When a neutral selenium interstitial (Se_i) in Sc6Te2Se (space group C2/m) (relative to the pure elements, supercell of 27 atoms) is calculated with WC (remark: doubtful: it includes the strain energy of another functional's geometry), the formation energy E_f is -1.54 eV.

We ran DFT (LDA) on a neutral zirconium antisite on the platinum site (Zr_Pt) in Zr2PtPdCu2In2 (space group P-4m2) (relative to the pure elements, supercell of 32 atoms) (remark: doubtful: it includes the strain energy of another functional's geometry) and found that its formation energy E_f is 2.82 eV.

When a neutral vacancy on the nickel sublattice (V_Ni) in RuPtNi2Si8 (ruthenium platinum nickel silicide) (space group P-1) (relative to the pure elements, supercell of 36 atoms) is calculated with DFT-PBEsol, the formation energy E_f is 2.71 eV.

When a neutral mercury interstitial (Hg_i) in Cs2HgClBr3 (space group Immm) (relative to the pure elements, supercell of 35 atoms) is calculated with PET-OMAD-S (machine-learned potential), the formation energy E_f is 0.66 eV.

When a neutral vacancy on the oxygen sublattice (V_O) in tetragonal double perovskite Sr2GaSbO6 (Wyckoff site 8h, x = 0.22, y = 0.28, z = 0, oxygen-rich growth) is calculated with DFT-r2SCAN, the formation energy E_f is 3.95 eV.

When a neutral vacancy on the tellurium sublattice (V_Te) in As2Te2S (space group R-3m) (in the tellurium-rich limit) is calculated with r2SCAN+rVV10, the formation energy E_f is 1.08 eV.

We ran r2SCAN+rVV10 on a neutral vacancy on the tellurium sublattice (V_Te) in Hf2Te3 (hafnium telluride) (space group R-3) (in the tellurium-rich limit) and found that its formation energy E_f is 4.09 eV.

We ran optB88-vdW on a neutral germanium antisite on the vanadium site (Ge_V) (site 2 of 3) in TiV3C2Ge2 (space group P3m1) (relative to the pure elements, supercell of 32 atoms) (remark: doubtful: it includes the strain energy of another functional's geometry) and found that its formation energy E_f is 4.88 eV.

When a neutral vacancy on the zirconium sublattice (V_Zr) in ZrMoS2Te2 (space group P3m1) (relative to the pure elements, supercell of 24 atoms) is calculated with r2SCAN+rVV10, the formation energy E_f is 4.07 eV.

When a neutral yttrium antisite on the indium site (Y_In) in BaYIn2 intermetallic (space group P4/mmm) (relative to the pure elements, supercell of 32 atoms) is calculated with DFT-HSE06 (remark: doubtful: it includes the strain energy of another functional's geometry), the formation energy E_f is 1.45 eV.

We ran PET-OMAD-S (machine-learned potential) on a neutral Sn-on-Pd antisite (site 1 of 3) in Pd4NiCuSn2 (space group Pmmm) (32-atom cell, from the pure elements) and found that its formation energy E_f is 1.24 eV.

When a neutral vacancy on the nitrogen sublattice (V_N) in Ti6Ga2N (titanium gallium nitride) (space group P4/mmm) (relative to the pure elements, supercell of 36 atoms) is calculated with PET-OMat-S (machine-learned potential), the formation energy E_f is 3.84 eV.

We ran DFT-r2SCAN on a neutral vacancy on the copper sublattice (V_Cu) in MgCu2 intermetallic (space group P63/mmc) (Wyckoff 2a, (x, y, z) = (0, 0, 0), Cu-rich chemical potentials) and found that its formation energy E_f is 0.98 eV.

We ran PET-OMAD-S (machine-learned potential) on a neutral niobium antisite on the zirconium site (Nb_Zr) in Zr2TaNbTe8 (zirconium tantalum niobium telluride) (space group P-3m1) (relative to the pure elements, supercell of 36 atoms) (remark: doubtful: it includes the strain energy of another functional's geometry) and found that its formation energy E_f is 1.52 eV.

We ran DFT-r2SCAN on a neutral vacancy on the scandium sublattice (V_Sc) (next to 4 Pt and 4 Ru) in Sc3Ru2Pt intermetallic (space group P-3m1) (relative to the pure elements, supercell of 36 atoms) and found that its formation energy E_f is 4.58 eV.

We ran r2SCAN+D3(BJ) on a neutral Se-on-Ta antisite (site 3 of 3) in Ta3MoS7Se (space group R3m) (36-atom cell, from the pure elements) and found that its formation energy E_f is 4.85 eV.